Simulation summary

Formula; Space group; Functional; Result
Pt6AgSn; P4/mmm; r2SCAN; "imaginary part of the interband dielectric function at 3 eV 14; imaginary part of the interband dielectric function at 5 eV 5.9"
YAuAl; P-6m2, #187; r2SCAN; "imaginary part of the interband dielectric function at 3 eV 6.4; imaginary part of the interband dielectric function at 5 eV 8.2"
La4Ni3C5; C2/m, #12; r2SCAN; "imaginary part of the interband dielectric function at 0.5 eV 59; imaginary part of the interband dielectric function at 0.75 eV 33; imaginary part of the interband dielectric function at 1 eV 25; imaginary part of the interband dielectric function at 1.25 eV 19; imaginary part of the interband dielectric function at 1.5 eV 17; imaginary part of the interband dielectric function at 2 eV 14"
Ca2Pd2Pt2As3; I-4m2, #119; r2SCAN; "imaginary part of the interband dielectric function at 3 eV 9.5; imaginary part of the interband dielectric function at 5 eV 5.5"
Ta2Pd3Pt4; C2/m, #12; r2SCAN; "imaginary part of the interband dielectric function at 0.5 eV 66; imaginary part of the interband dielectric function at 0.75 eV 38; imaginary part of the interband dielectric function at 1 eV 32; imaginary part of the interband dielectric function at 1.25 eV 29; imaginary part of the interband dielectric function at 1.5 eV 29; imaginary part of the interband dielectric function at 2 eV 27"
La2MgPd2; P4/mbm; r2SCAN; "imaginary part of the interband dielectric function at 0.5 eV 73; imaginary part of the interband dielectric function at 0.75 eV 47; imaginary part of the interband dielectric function at 1 eV 32; imaginary part of the interband dielectric function at 1.25 eV 34; imaginary part of the interband dielectric function at 1.5 eV 22; imaginary part of the interband dielectric function at 2 eV 12"
ordered FeCoNiGa0.5Al0.5; P-4m2, #115; r2SCAN; "imaginary part of the interband dielectric function at 3 eV 12; imaginary part of the interband dielectric function at 5 eV 6.2"
B2 ScAg; Pm-3m, #221; r2SCAN; "imaginary part of the interband dielectric function at 3 eV 7.9; imaginary part of the interband dielectric function at 5 eV 5.4"
PdCuZn6; R-3m; r2SCAN; "imaginary part of the interband dielectric function at 0.5 eV 18; imaginary part of the interband dielectric function at 0.75 eV 11; imaginary part of the interband dielectric function at 1 eV 4.7; imaginary part of the interband dielectric function at 1.25 eV 4.3; imaginary part of the interband dielectric function at 1.5 eV 5.1; imaginary part of the interband dielectric function at 2 eV 16"
C15 ZrCo2; -; r2SCAN; "imaginary part of the interband dielectric function at 3 eV 20; imaginary part of the interband dielectric function at 5 eV 8.5"
Ca2YAu2; P4/mbm, #127; r2SCAN; "imaginary part of the interband dielectric function at 3 eV 3.7; imaginary part of the interband dielectric function at 5 eV 4.6"